DFT results

crystal & case & method & remark & result \\
\hline
silicon-oxygen glass (33.3 at.% Si and 66.7 at.% O) & hydrogen interstitial ($\mathrm{H_{i}}$), avg. over sites & HSE06 hybrid DFT & this method failed its lab check; a learned potential made the glass; HSE06 spreads holes too much in silica & effective Hubbard correlation energy U of the defect in the 0 charge state -1.14 eV \\
aluminum-hafnium-oxygen glass (25 at.% Al, 12.5 at.% Hf and 62.5 at.% O) & holes trapped by the film itself, avg. over sites & HSE06 hybrid DFT & this method failed its lab check; a learned potential made the glass & effective Hubbard correlation energy U of the defect in the +1 charge state -0.06 eV \\